HfTa₄B₆ [No. 65]
functional: DFT (r2SCAN)
unscreened plasma energy of free electrons: 4.25 eV
least unscreened plasma energy over polarisations: 4.05 eV
lowest plasmon: 23.00 eV
sunlight absorbed by an opaque piece: 43 %
daylight through a 10 nm film: 25 %
width of hyperbolic range: 0.00 eV

Fe₆CoPt [No. 166]
functional: DFT (r2SCAN)
unscreened plasma energy of free electrons: 5.74 eV
least unscreened plasma energy over polarisations: 5.65 eV
lowest plasmon: 14.94 eV
plasmonic quality −ε1/ε2 at 633 nm: 0.21
sunlight absorbed by an opaque piece: 35 %
daylight through a 10 nm film: 22 %